Computed values

LiBF₄·H₂O [Pnna, No. 52], inner-shell 1s electrons of Li atoms, reference: lithium, in space group 229 by r2SCAN → EB measured from E_VBM 52.60 eV, core-electron binding energy shift (ΔCEBE) -2.10 eV, initial-state core-level shift -5.91 eV, core-hole screening contribution to the binding energy shift 3.81 eV
In₄AsP₃ [P4̄3m, No. 215], inner-shell 2p electrons of P atoms, reference: CoP, in space group 62 by r2SCAN → EB measured from E_VBM 127.68 eV, core-electron binding energy shift (ΔCEBE) -1.82 eV, initial-state core-level shift -2.09 eV, core-hole screening contribution to the binding energy shift 0.28 eV
Ruddlesden–Popper Sr₃Ti₂O₇ [I4/mmm, No. 139], inner-shell 3d5/2 electrons of Sr atoms by HSE06 → EB measured from E_VBM 129.57 eV
MgCd₂Se₂S [Cmc2₁, No. 36], inner-shell 3d5/2 electrons of Cd atoms by HSE06 → EB measured from E_VBM 401.47 eV